Simulation summary

formula, symmetry, functional, remark, result
SiC, "P3m1, trigonal", r²SCAN, signs depend on the cell's orientation, piezoelectric stress coefficient e15 0.02 C m⁻²; piezoelectric stress coefficient e22 0.03 C m⁻²; piezoelectric stress coefficient e31 -0.02 C m⁻²; piezoelectric stress coefficient e33 0.06 C m⁻²
C₆H₁₅NO₈, "P2₁, monoclinic", r2SCAN+rVV10 and r2SCAN, signs depend on the cell's orientation, piezoelectric stress coefficient e34 0.09 C m⁻²; piezoelectric stress coefficient e36 0.01 C m⁻²
Sr3Co2NbO9, C2, r2SCAN+U and HSE06, signs depend on the cell's orientation, piezoelectric stress coefficient e34 2.56 C m⁻²; piezoelectric stress coefficient e36 2.61 C m⁻²
ordered CdSe₀.₇₅S₀.₂₅, "Pmn2₁, orthorhombic", r2SCAN+rVV10 and r2SCAN, signs depend on the cell's orientation, piezoelectric stress coefficient e15 0.16 C m⁻²; piezoelectric stress coefficient e24 0.17 C m⁻²; piezoelectric stress coefficient e31 0.20 C m⁻²; piezoelectric stress coefficient e32 0.21 C m⁻²; piezoelectric stress coefficient e33 -0.36 C m⁻²